Calculated properties

Calculations on AgIn2SbTe2 [I-4m2] with r²SCAN+rVV10 yield a cell volume V of 406.6 Å³ and a number of atoms in the cell of 12.
Calculations on yttrium niobate [Cmmm, no. 65] with PBEsol yield a unit cell volume of 157.9 Å³, a number of atoms in the cell of 12 and a volume per atom of 13.16 Å³.